Compound; Space group; Method; Volume [Å^3/atom]
Ti5Al11; P4mm; EAM (force field); 16.6